{"compound": "Sn1 Sr5 Zn2", "space_group": "I4/mcm, tetragonal", "method": "r²SCAN", "mean Bader basin volume V_Bader of Sr [Å³]": 26.0, "mean Bader basin volume V_Bader of Zn [Å³]": 43.5, "mean Bader basin volume V_Bader of Sn [Å³]": 70.2}